Computed values

the magnesium hafnium nitride MgHf3N4 (Pm-3m, #221) (compare: mixture) was studied in RPBE, where its Eg (RPBE) equals 0.00 eV.